| compound | space group | method | result |
|---|---|---|---|
| monoclinic SrTiGe2O7 | No. 5 | r2SCAN + spin-orbit coupling | valence-band spin splitting 0.00 meV; CB spin splitting 18 meV |
| La2P4O13 | C2/c | r2SCAN + spin-orbit coupling | valence-band spin splitting 0.00 meV; spin-splitting parameter α of the valence band 0.00 eV Å; CB spin splitting 0.00 meV; SOC-induced spin-splitting parameter α (conduction band) 0.00 eV Å |
| tetragonal Ag2AlAsSe4 | No. 82 | r2SCAN + spin-orbit coupling | valence-band spin splitting 82 meV; CB spin splitting 3 meV |
| monoclinic Rb3Sr2PaSe6 | No. 12 | r2SCAN + spin-orbit coupling | valence-band spin splitting 0.00 meV; spin-splitting parameter α of the valence band 0.00 eV Å; CB spin splitting 0.00 meV; SOC-induced spin-splitting parameter α (conduction band) 0.00 eV Å |
| K2Al2Si3O10 | Fdd2 | r2SCAN + spin-orbit coupling | valence-band spin splitting 0.00 meV; CB spin splitting 0.00 meV |
| tetragonal lithium scandate | No. 141 | r2SCAN + spin-orbit coupling | valence-band spin splitting 0.00 meV; spin-splitting parameter α of the valence band 0.00 eV Å; CB spin splitting 0.00 meV; SOC-induced spin-splitting parameter α (conduction band) 0.00 eV Å |
| Ta2Se9 | P-1 | r2SCAN + spin-orbit coupling | valence-band spin splitting 0.00 meV; spin-splitting parameter α of the valence band 0.00 eV Å; CB spin splitting 0.00 meV; SOC-induced spin-splitting parameter α (conduction band) 0.00 eV Å |
| Sr2ZnSnO5 | Cmc21 | r2SCAN + spin-orbit coupling | valence-band spin splitting 0.00 meV; spin-splitting parameter α of the valence band 0.05 eV Å; CB spin splitting 0.00 meV |